Calculated properties

Rh-Fe compound Rh8Fe (I4/mmm), 4 GPa | PBEsol | cell volume per atom: 13.1 Å3/atom
double perovskite Sr2YOsO6, 189Os nuclear gamma resonance (NGR) spectrum | r2SCAN | Os Mössbauer isomer shift with respect to the ¹⁸⁹Ir source: -0.14 mm/s
Ba-In-Sn compound BaIn6Sn (P4/mmm) | r2SCAN | resistivity–mean free path product along the worst axis: 55.1 ×10⁻¹⁶ Ω m²
scandium molybdenum carbide Sc2Mo2C3 (C2/m), (0 0 1) surface, 15.5 Å thick | PBEsol | electron work function: 4.00 eV
amorphous Si0.75La0.25O0.463N0.941 | r²SCAN+rVV10 (remark: a learned potential made the glass; this method failed its lab check; its conductivities tend to be low) | AF thermal conductivity at 100 K: 0.340 W/(m·K) | AF thermal conductivity at 150 K: 0.515 W/(m·K) | AF thermal conductivity at 200 K: 0.650 W/(m·K) | AF thermal conductivity at 250 K: 0.751 W/(m·K) | AF thermal conductivity at 400 K: 0.930 W/(m·K) | AF thermal conductivity at 500 K: 0.992 W/(m·K)
Zr-Nb-Zn compound Zr2NbZn6 (P6/mmm) | r2SCAN | density of states at the Fermi energy: 0.70 per eV per atom
nickel chromium oxide NiCr3O6 (P-1) | r²SCAN+U | cell volume per atom: 9.7 Å3/atom
BaZnOS(010) (Cmcm) covered by Sr3Sn2O7(100) (Cmcm) | r²SCAN+rVV10 | work per unit area to separate the interface into two free surfaces: 0.37 J m⁻² | minimum atom–atom distance between film and substrate: 2.89 angstrom | interface dipole potential: -1.17 eV
bismuth silicon oxide (Bi12SiO20) (I23) | r²SCAN shifted to the HSE06 gap+SOC | absorption threshold for vertical transitions at α = 10 μm⁻¹: 4.02 eV | coefficient of direct absorption for 589 nm light: 0.00 per μm | photovoltaic efficiency limit of a 0.5 μm film from direct optical transitions: 1.0 %
Mg-Rh-Ag compound MgRhAg (P3m1) | r2SCAN | shear modulus: 39.9 GPa | Young's modulus: 108 GPa | Poisson's ratio: 0.35 | calculated density: 8.29 g/cc | bulk modulus (K): 121 GPa | elastic anisotropy (universal index): 4.1
Yb(IO3)3·2H2O (P-1) | r²SCAN+rVV10 | net magnetic moment μ: 0.05 μB/atom
Cs1 S2 Sb1 (P21/c) | revPBE | enthalpy of formation: -0.72 eV atom⁻¹